We ran r2SCAN on Mg$_{5}$Pt$_{3}$ (C2/m) and found that its E$_{hull}$ is 42 meV/atom, its crystal binding energy relative to isolated atoms is 3.95 eV/atom, its Fermi-level density of states is 0.31 per eV per atom, its unenhanced Sommerfeld coefficient γ is 5.92 mJ/(mol K²), its volumetric mass density is 8.36 g/cc and its spin-orbit-corrected formation energy per atom is -0.714 eV/atom.

When Ba2PdSn (R3m) is calculated with r2SCAN+rVV10, the E$_{hull}$ is 126 meV/atom, the crystal binding energy relative to isolated atoms is 3.74 eV/atom, the Fermi-level density of states is 0.55 per eV per atom, the unenhanced Sommerfeld coefficient γ is 5.24 mJ/(mol K²), the volumetric mass density is 4.89 g/cc and the spin-orbit-corrected formation energy per atom is -0.648 eV/atom.

When Sc$_{4}$RhAgAu$_{2}$ (R$\bar{3}$m) is calculated with r2SCAN, the E$_{hull}$ is 32 meV/atom, the crystal binding energy relative to isolated atoms is 4.66 eV/atom, the Fermi-level density of states is 0.70 per eV per atom, the unenhanced Sommerfeld coefficient γ is 13.28 mJ/(mol K²), the volumetric mass density is 8.67 g/cc and the spin-orbit-corrected formation energy per atom is -0.771 eV/atom.

When MgPdGa$_{5}$ (P4/mmm) is calculated with r2SCAN, the E$_{hull}$ is 69 meV/atom, the crystal binding energy relative to isolated atoms is 3.06 eV/atom, the Fermi-level density of states is 0.31 per eV per atom, the unenhanced Sommerfeld coefficient γ is 5.18 mJ/(mol K²) and the volumetric mass density is 6.48 g/cc.

We ran r2SCAN on BaNi2Ga2 (Fddd) and found that its E$_{hull}$ is 52 meV/atom, its crystal binding energy relative to isolated atoms is 3.77 eV/atom, its Fermi-level density of states is 0.61 per eV per atom, its unenhanced Sommerfeld coefficient γ is 7.20 mJ/(mol K²) and its volumetric mass density is 6.47 g/cc.

When Cu$_{2}$GaSe$_{2}$S (Cc) is calculated with r2SCAN, the E$_{hull}$ is 2 meV/atom, the crystal binding energy relative to isolated atoms is 3.61 eV/atom, the Fermi-level density of states is 0.48 per eV per atom, the unenhanced Sommerfeld coefficient γ is 6.78 mJ/(mol K²) and the volumetric mass density is 5.30 g/cc.

When EuGaSnH (P3m1) is calculated with r2SCAN, the E$_{hull}$ is 4 meV/atom, the crystal binding energy relative to isolated atoms is 3.21 eV/atom, the Fermi-level density of states is 0.019 per eV per atom, the unenhanced Sommerfeld coefficient γ is 0.16 mJ/(mol K²), the volumetric mass density is 6.77 g/cc and the spin-orbit-corrected formation energy per atom is -0.551 eV/atom.

When HfTcRuSb (F$\bar{4}$3m) is calculated with r2SCAN, the E$_{hull}$ is 0.0 meV/atom, the crystal binding energy relative to isolated atoms is 5.89 eV/atom, the Fermi-level density of states is 0.007 per eV per atom, the unenhanced Sommerfeld coefficient γ is 0.068 mJ/(mol K²), the volumetric mass density is 12.55 g/cc and the spin-orbit-corrected formation energy per atom is -0.524 eV/atom.

We ran r2SCAN on La2AgAl2 (C2/m) and found that its E$_{hull}$ is 45 meV/atom, its crystal binding energy relative to isolated atoms is 3.99 eV/atom, its Fermi-level density of states is 0.56 per eV per atom, its unenhanced Sommerfeld coefficient γ is 6.55 mJ/(mol K²) and its volumetric mass density is 5.79 g/cc.

When Y4PtZn2Al (R-3m) is calculated with r2SCAN, the E$_{hull}$ is 24 meV/atom, the crystal binding energy relative to isolated atoms is 4.24 eV/atom, the Fermi-level density of states is 0.47 per eV per atom, the unenhanced Sommerfeld coefficient γ is 8.80 mJ/(mol K²), the volumetric mass density is 6.58 g/cc and the spin-orbit-corrected formation energy per atom is -0.644 eV/atom.

We ran r2SCAN on Hf$_{3}$Mo$_{3}$As$_{2}$P (P$\bar{6}$2m) and found that its E$_{hull}$ is 0.0 meV/atom, its crystal binding energy relative to isolated atoms is 5.90 eV/atom, its Fermi-level density of states is 0.34 per eV per atom, its unenhanced Sommerfeld coefficient γ is 7.29 mJ/(mol K²), its volumetric mass density is 11.35 g/cc and its spin-orbit-corrected formation energy per atom is -0.884 eV/atom.

When Ti$_{2}$BiS (R$\bar{3}$m) is calculated with r2SCAN, the E$_{hull}$ is 97 meV/atom, the crystal binding energy relative to isolated atoms is 4.50 eV/atom, the Fermi-level density of states is 0.79 per eV per atom, the unenhanced Sommerfeld coefficient γ is 7.40 mJ/(mol K²), the volumetric mass density is 7.46 g/cc and the spin-orbit-corrected formation energy per atom is -0.833 eV/atom.